[DFT-PBE] HfZrSe₄ in I4̄m2, #119: volume of the conventional unit cell = 320.4 Å³, number of formula units Z = 2